Simulation summary

r2SCAN meta-GGA run on Ba2SrTeO6 [R-3, rhombohedral], at 300 kelvin finished: lattice thermal conductivity (a) = 0.86 W/(m K), lattice thermal conductivity (b) = 0.86 W/(m K), lattice thermal conductivity (c) = 0.89 W/(m K)